Simulation summary

Q: What does DFT (r2SCAN) give for Au4 Ba8 Pt1 in R-3m, rhombohedral?
A: The cell volume (hexagonal axes, 39 atoms) is 1732 Å³ and the volume per atom is 44.42 Å³.

Q: What does PET-MAD-S 1.6 (machine-learned potential) give for Br4 K2 Pb1 in C2/m, monoclinic?
A: The cell volume (Z = 2) is 508.8 Å³ and the volume per atom is 36.34 Å³.

Q: What does DFT (r2SCAN) give for Ge1 Sr6 in P-31m, trigonal?
A: The cell volume (Z = 1) is 366.0 Å³.

Q: What does MACE-MPA-0+D3(BJ) (machine-learned potential) give for Mg5ZnO6 in C2/m?
A: The cell volume is 226.2 Å³, the number of formula units Z is 2 and the volume per atom is 9.427 Å³.

Q: What does PBEsol+D3 give for chalcopyrite cadmium silicon arsenide?
A: The cell volume (Z = 4) is 369.8 Å³.

Task: estimate the hybrid DFT (HSE06) result for Nb2 Si6 W1 in C222, orthorhombic.
Answer: cell volume (Z = 2) 252.4 Å³

Task: estimate the r2SCAN+U result for Cr3 Na1 O8 in P2_1/c, monoclinic.
Answer: cell volume (Z = 2) 314.2 Å³

Q: What does optB86b-vdW give for KEuGeS4 in P21?
A: The cell volume (Z = 2) is 353.2 Å³.